Calculated properties

With r2SCAN meta-GGA, we obtain for Ga$_7$InO$_{12}$ (space group P$\bar{1}$, #2) a total spin moment per formula unit of 0.00 μB.
With DFT (PBEsol), we obtain for Zn$_6$Ni$_3$FeV$_2$ (space group I4mm, #107) (remark: doubtful; another spin order may be lower) a magnetic moment of 2.80 μB per formula unit.
Calculations on CsBSe$_3$ (space group P2$_1$/c, #14) with r2SCAN+rVV10 yield a total spin moment of 0.00 μB/formula unit.
Calculations on Mo$_5$Cu$_4$O$_{17}$ (space group P$\bar{1}$, #2) with HSE06 hybrid DFT yield a M$_{tot}$ per f.u. of 0.00 Bohr magnetons.